Calculated properties

1. ZnGa2GeAs4 (I-42m), start: r²SCAN, carriers: electrons: G₀W₀@r²SCAN, with spin-orbit coupling where it matters, averaged at 300 K, over all directions mean G₀W₀ electron effective mass 0.09 m₀